Computed values

| crystal | symmetry | functional | mean linear thermal expansion coefficient at 300 K [10⁻⁶/K] | mean Grüneisen parameter at 300 K | heat capacity at constant pressure at 300 K [J/(mol K)] | entropy at 298.15 K [J/(mol K)] |
|---|---|---|---|---|---|---|
| tetragonal zirconium silicon sulfide (ZrSiS) | P4/nmm | GGA-PBEsol | 7.671 | 1.469 | 66.21 | 68.46 |
| cubic Pt4Mg3YSb4 | P-43m | r2SCAN meta-GGA | 11.35 | 1.931 | 294.4 | 450.5 |